Simulation summary

- RuBiSr₂O₆ (P2₁/c), at 300 kelvin: DFT-r2SCAN cutoff frequency for 50% of the phonon heat transport 63 cm-1, cutoff frequency for 90% of the phonon heat transport 405 cm-1
- Ga₄Co₂Mn (P4/mmm): DFT-r2SCAN bulk modulus 110 GPa
- YFeO3 (R3c): r2SCAN+U largest local moment 3.91 μB, J_s 0.00 T, magnetic energy difference ΔE = E_other − E_FM (lowest-energy other order) -205 meV per magnetic atom; vs lab value: YFeO3 (Pnma): saturation magnetisation 0.01049 T (weak ferromagnetism of canted antiferromagnet)
- CrSi2-type TaGe₂: DFT-r2SCAN calculated electronic band gap 0.0 eV; vs lab value: band gap 0 eV (C40, a metal, no gap)
- Ta2PtTe6 (C2/m): r2SCAN+rVV10 plasma energy ħω_p 2.35 eV, root-mean-square Fermi velocity 3.35 ×10⁵ m/s, product of electrical resistivity ρ and carrier mean free path λ 32.8 ×10⁻¹⁶ Ω m², smallest principal plasma frequency 1.20 eV, highest plasma frequency ω_p in any direction 3.13 eV, resistivity–mean free path product along the best axis 19.7 ×10⁻¹⁶ Ω m²
- Cd2TeSe (I-42d), holes: r2SCAN + SOC (remark: The undoped crystal's own electrons and holes change the coefficient by 10 μV/K or more up to 10¹⁸ per cm³ at 900 K, and the second set's often at heavier doping and lower temperature too. Those values hang on the gap, and on giving electrons and holes the same relaxation time. r2SCAN usually makes a gap too narrow. HSE06 gives these bands a gap of 1.27 eV) maximum PF/τ at 300 K 6.2 ×10¹⁰ W/(m K² s), maximum PF/τ at 600 K 18 ×10¹⁰ W/(m K² s), maximum PF/τ at 900 K 35 ×10¹⁰ W/(m K² s)
- Y₂S₃ (Pnma), O_S, 4c site (0.27, 0.25, 0.19), most favorable growth conditions for this defect: r2SCAN with HSE06 band edges defect formation energy with E_F halfway between the VBM and CBM 1.22 eV
- ScZr4Se8 (R-3m): DFT-r2SCAN wavelength of the dip in reflectivity 400 nm, R at the reflectance dip 20 %
- CuNiHf (I4mm): DFT-r2SCAN real part of the dielectric function at 633 nm 15, imaginary permittivity ε″ at 633 nm 14
- PuBi₂K₃S₆ (C2/m): r2SCAN+rVV10 calculated electronic band gap 1.0 eV
- K₃FrH₄ (I4/mmm): DFT-HSE06 calculated minimum direct band gap 3.30 eV, calculated E_g^SOC 3.16 eV, calculated direct gap E_g,dir with spin-orbit coupling included 3.16 eV
- CaPbB₂O₆ (R3̄): DFT-r2SCAN V_zz at the B nucleus 2.70 ×10²¹ V/m², η of the EFG at B 0.00, B quadrupolar coupling magnitude 2.65 MHz, highest ν_NQR(B) 1.33 MHz, V_zz at the O nucleus 7.74 ×10²¹ V/m², η of the EFG at O 0.99
- SrPdF4 (Fddd): r2SCAN + SOC spin splitting of the valence band 0.00 meV, linear-in-k valence-band spin-splitting parameter 0.00 eV Å, spin splitting of the conduction band 0.00 meV, spin-splitting parameter α of the conduction band 0.00 eV Å
- amorphous Zr₁₆.₆₇Si₁₆.₆₇O₆₆.₆₇, Cuᵢ: DFT-HSE06 (remark: this method missed its lab check; a learned potential made the glass) standard deviation of the vertical +2 → +1 trap level above the valence band edge, taken over sites 0.51 eV, standard deviation of the vertical +1 → +2 trap level above the valence band edge, taken over sites 0.36 eV, standard deviation of the vertical 0 → +1 trap level above the valence band edge, taken over sites 0.32 eV, standard deviation of the vertical -1 → 0 trap level above the valence band edge, taken over sites 1.18 eV
- amorphous Zr2Al2O7, Rh on Al's site: DFT-HSE06 (remark: this method failed its lab check; a learned potential made the glass) standard deviation of the (+1/0) charge transition level above the VBM across sites 0.14 eV, standard deviation of the (0/-1) charge transition level above the VBM across sites 0.35 eV, standard deviation of the (-1/-2) charge transition level above the VBM across sites 0.36 eV
- C9H18N4O6 (P1): r2SCAN + SOC spin splitting of the valence band 5 meV, spin splitting of the conduction band 0.00 meV
- K2SnCl4 (Cmmm): DFT-HSE06 calculated electronic band gap 3.7 eV
- PtNi₂P (Cmcm): DFT-r2SCAN imaginary part of the dielectric constant due to interband transitions at 3 eV 13, imaginary part of the dielectric constant due to interband transitions at 5 eV 7.6
- AmPbI₄ (C2/m): r2SCAN+rVV10 m_dh* 4.3 m_e, N_v at 300 K 2.2e+20 cm⁻³, separation of the two highest valence bands in the VBM spin channel 0.02 eV
- LiNbO3-type TiZnO₃ (R3c): DFT-r2SCAN minimum principal strain per unit electric field along the polar axis -1.1 pC/N, maximum thickness-shear electromechanical coupling coefficient k² 18.8 %, highest e31,f of a substrate-clamped film 2.98 C/m2, (e31,f²/ε)_max 23.8 GPa
- Zn₃RhBa (C2/m): DFT-r2SCAN barium 5d density of states at the Fermi energy per eV per barium atom 0.76, rhodium 4d density of states at the Fermi energy per eV per rhodium atom 0.55, zinc 3d density of states at the Fermi energy per eV per zinc atom 0.011
- BiZn₃Sr₃As₂H₃ (R3): DFT-r2SCAN (remark: without LO-TO splitting) highest Γ-point phonon frequency 1263 cm-1
- Sn₄In₃AgSr₂ (P4̄m2): DFT-r2SCAN heat of formation -0.3 eV/atom
- NbBa₂N₃ (C2/c): DFT-r2SCAN electron Fröhlich coupling constant 2.08, conduction-band polaron binding energy 89 meV, electron polaron mass 1.3 m_e, dimensionless Fröhlich hole–phonon coupling constant 3.01, polaron binding energy E_p (holes) 130 meV, polaron-renormalized hole effective mass 3.3 m_e
- Sn₄Pt₃MnSr₂ (P4̄m2): r2SCAN + SOC magnetic polarization J (spin only) 0.19 T
- YI₃ (R3̄), positive charge carriers (holes): r2SCAN + SOC Seebeck coefficient α for a doping density of 1e+18/cm³ at 300 K 504 uV/K, Seebeck coefficient α for a doping density of 1e+19/cm³ at 300 K 311 uV/K, Seebeck coefficient α for a doping density of 1e+20/cm³ at 300 K 152 uV/K, Seebeck coefficient α for a doping density of 1e+21/cm³ at 300 K 52 uV/K
- Sc₆CO₂N₂ (C2/m): DFT-r2SCAN n(N 2p) per atom summed over filled states 4.2, occupied N 2p band center relative to the Fermi level -4.29 eV
- Ga₂ZnRh (Cmcm): DFT-r2SCAN optical absorption per unit volume of a small spherical particle in water between 400 and 700 nm 14 μm²/μm³, optical absorption per unit volume of a small spherical particle in water between 700 and 1350 nm 4.7 μm²/μm³
- Co₂AuNi₅ (I4/mmm): DFT-PBEsol cell volume per atom 11 Å^3/atom
- Ho(OH)3 (P63/m): DFT-r2SCAN rms displacement of Ho along c at 298 K 0.064 angstrom, square root of the mean-square displacement (MSD) of Ho along an axis normal to c at 298 K 0.080 angstrom, rms displacement of O along c at 298 K 0.096 angstrom, square root of the mean-square displacement (MSD) of O along an axis normal to c at 298 K 0.092 angstrom, rms displacement of H along c at 298 K 0.234 angstrom, square root of the mean-square displacement (MSD) of H along an axis normal to c at 298 K 0.154 angstrom
- Zn₂SiO₄ phase II, Zn 2p3/2 XPS peak: DFT-HSE06 E_B measured from E_VBM 1016.30 eV
- IrRbCs₂O₆ (Fm3̄m): TASK (remark: doubtful) reciprocal of the direction-averaged inverse hole effective mass 7.247 m_e